DFT results

Compound  Space group  Case  Functional  Result
ScHf3Ni12  P4/mmm, no. 123  -  r2SCAN  R(450 nm) 58 %; R(550 nm) 64 %; R(633 nm) 63 %; R(650 nm) 63 %
YMn4Al8  I4/mmm  -  r2SCAN  net magnetic moment μ 0.00 Bohr magnetons per atom
LiZnCrF6  P-31c, no. 163  -  r2SCAN+U  me* 5.20 m₀
MgSn2Sb2  Cmc2_1, no. 36  -  optB88-vdW  volume 30.4 Å³ per atom
PdGeO4  C2/m, no. 12  at 300 K  r2SCAN+rVV10  κph ∥ a 6.9 W/m·K; lattice thermal conductivity along [010] 89 W/m·K; lattice thermal conductivity along the c axis 92 W/m·K
sinoite (disilicon dinitride oxide)  -  oxygen-site phosphorus, in the growth that favours it most  r2SCAN with HSE06 band edges  ΔEf(q = 0) with the Fermi energy at the VBM 2.63 eV; ΔEf(q = -1) with the Fermi energy at the VBM 5.68 eV
CsPbBSe3  P6_3/mmc, no. 194  -  r2SCAN+rVV10  volume 31.1 Å³ per atom
Ti12ZnIn3  P4/mmm, no. 123  -  r2SCAN  smallest titanium–titanium separation d_min 2.85 Å; shortest Ti–Zn bond length 2.85 Å; shortest Ti–In bond length 2.96 Å
BiMnVO5  P-1, no. 2  -  r2SCAN+U  largest magnetic moment from the spin density integrated over an atomic sphere 4.03 μB; relative energy of the lowest-lying non-altermagnetic spin structure (lowest altermagnet taken as zero) -2.5 meV per magnetic atom
Ti9C2O4  P-3c1  -  r2SCAN  plasma energy ħω_p 2.44 eV; Fermi velocity vF (rms) 2.44 ×10⁵ m/s; product of resistivity and mean free path 21.3 ×10⁻¹⁶ Ω m²; ωp,min 2.39 eV; highest plasma frequency ωp in any direction 2.55 eV; product of bulk resistivity and mean free path (ρ0λ) along the optimal axis 19.3 ×10⁻¹⁶ Ω m²
Rb5AsS4Cl2  Amm2, no. 38  -  r2SCAN+rVV10  theoretical smallest direct gap 2.53 eV
Pd4Cu3Ge2  C2/m, no. 12  -  r2SCAN  shear modulus μ 48.7 GPa; Young's modulus 133 GPa; Poisson's coefficient ν 0.37; density ρ 10.3 g/cm^3; B 164 GPa; universal anisotropy index A^U 1.6